Simulation summary

Crystal	Symmetry	Theory	Result
K₂TaCl₆ (potassium hexachlorotantalate(IV))	No. 225	PET-OMAD-S (machine-learned potential)	unit cell volume (Z = 4) 937.0 Å³
Co2HfSi2	I4/mmm	DFT-PBEsol	volume of the unit cell 129.6 Å³; number of formula units Z 2
Hf₆BiSb (hafnium bismuth antimonide)	No. 187	RPBE	cell volume V (Z = 1) 183.3 Å³; volume per atom 22.92 Å³
RbCaVI4Cl2	C2	PET-OMat-S (machine-learned potential)	volume of the unit cell (Z = 2) 737.4 Å³; volume per atom 40.97 Å³
zinc-blende aluminum arsenide	No. 216	BLYP	unit cell volume (Z = 4) 194.6 Å³; volume per atom 24.33 Å³
CoGaGe₂ (cobalt gallium germanide)	No. 63	DFT-r2SCAN	unit cell volume (Z = 4) 263.7 Å³; volume per atom 16.48 Å³
Co₂RuIr₂ intermetallic	No. 164	DFT-r2SCAN	cell volume (5 atoms) 64.65 Å³
Mo₃Te₄ (molybdenum telluride)	No. 148	DFT-HSE06	cell volume (hexagonal axes) 1082 Å³; number of atoms in the cell 42
KLi₂Au₃P₂ (potassium lithium gold phosphide)	No. 166	OFR2	unit cell volume (hexagonal axes) 497.1 Å³; number of formula units Z 3
Mg₃HgTe₄ (magnesium mercury telluride)	No. 160	MACE-MPA-0 (machine-learned potential)	volume of the conventional unit cell (hexagonal axes, 24 atoms) 844.4 Å³
Y2NOCl	P3m1	DFT-r2SCAN	volume of the conventional unit cell 88.36 Å³; number of atoms in the cell 5
KLaTi₂O₆ (potassium lanthanum titanium oxide)	No. 12	DFT-HSE06	unit-cell volume 336.3 Å³; number of atoms in the cell 20
MgCdZnO₃ (magnesium cadmium zinc oxide)	No. 160	DFT-PBEsol	cell volume V (hexagonal axes) 237.1 Å³; number of atoms in the cell 18
Cd3Se2Te	I-4m2	SevenNet-l3i5+D3(BJ) (machine-learned potential)	unit cell volume 366.9 Å³; number of atoms in the cell 12
AlH3	R-3c	PET-MAD (a learned potential that was trained on r2SCAN), at its own relaxed structure and not DFT's	volume of the conventional unit cell (hexagonal axes, 24 atoms) 204.7 Å³
MgYIr₂In₂ intermetallic	No. 164	revTPSS	conventional cell volume (6 atoms) 115.5 Å³